Simulation summary

At the r²SCAN level, trigonal Y₃AsSe₂ (P3̄m1, No. 164) shows a reflectivity for light of wavelength 450 nm of 20 %, a reflectivity for light of wavelength 550 nm of 10 %, a reflectivity for light of wavelength 633 nm of 17 % and a reflectivity for light of wavelength 650 nm of 28 %.
At the r²SCAN level, cubic TaVCr₄ (F4̄3m, No. 216) shows a reflectivity for light of wavelength 450 nm of 61 %, a reflectivity for light of wavelength 550 nm of 68 %, a reflectivity for light of wavelength 633 nm of 66 % and a reflectivity for light of wavelength 650 nm of 67 %.
At the r²SCAN level, Mg7Zn3 (C2/m) shows a reflectivity for light of wavelength 450 nm of 86 %, a reflectivity for light of wavelength 550 nm of 86 %, a reflectivity for light of wavelength 633 nm of 86 % and a reflectivity for light of wavelength 650 nm of 86 %.
At the r²SCAN level, rhombohedral ScHf₂Ru₄Al (R3̄m, No. 166) shows a reflectivity for light of wavelength 450 nm of 45 %, a reflectivity for light of wavelength 550 nm of 45 %, a reflectivity for light of wavelength 633 nm of 40 % and a reflectivity for light of wavelength 650 nm of 40 %.
At the r²SCAN level, tetragonal YPd₉Bi₂ (P4/mmm, No. 123) shows a reflectivity for light of wavelength 450 nm of 57 %, a reflectivity for light of wavelength 550 nm of 61 %, a reflectivity for light of wavelength 633 nm of 61 % and a reflectivity for light of wavelength 650 nm of 61 %.
At the r²SCAN level, rhombohedral In₈Ga₆Sn (R3̄, No. 148) shows a reflectivity for light of wavelength 450 nm of 85 %, a reflectivity for light of wavelength 550 nm of 85 %, a reflectivity for light of wavelength 633 nm of 85 % and a reflectivity for light of wavelength 650 nm of 85 %.
At the r²SCAN level, tetragonal YbPdAuSi₂ (I4̄m2, No. 119) shows a reflectivity for light of wavelength 450 nm of 38 %, a reflectivity for light of wavelength 550 nm of 48 %, a reflectivity for light of wavelength 633 nm of 53 % and a reflectivity for light of wavelength 650 nm of 56 %.
At the r²SCAN level, orthorhombic TiV₂B (Cmcm, No. 63) shows a reflectivity for light of wavelength 450 nm of 52 %, a reflectivity for light of wavelength 550 nm of 55 %, a reflectivity for light of wavelength 633 nm of 55 % and a reflectivity for light of wavelength 650 nm of 55 %.